Task: estimate the r2SCAN+rVV10 result for a (011̄2)-oriented surface of CuSnPTe (R3m, No. 160).
Answer: surface energy 0.52 J/m²

Q: What does r2SCAN+rVV10 give for C₂₀H₁₀F₂N₂O₂ (P1̄, No. 2)?
A: The quadrupole coupling size (N) is 3.87 MHz, the highest NQR line (N) is 3.07 MHz, the field gradient Vzz (F) is 27.9 ×10²¹ V/m² and the field gradient's asymmetry (F) is 0.16.

Q: What does DFT-LDA give for LaInTe₂ (R3m, No. 160)?
A: The lowest optical phonon at the zone centre (negative if imaginary) is 56.05 cm⁻¹.

Q: What does r2SCAN meta-GGA give for BaSr4Cu2N4 (P4/ncc)?
A: The field gradient Vzz (Ba) is 27.9 ×10²¹ V/m², the field gradient's asymmetry (Ba) is 0.00, the quadrupole coupling size (Ba) is 159 MHz, the highest NQR line (Ba) is 79.5 MHz, the field gradient Vzz (Sr) is -9.78 ×10²¹ V/m² and the field gradient's asymmetry (Sr) is 0.47.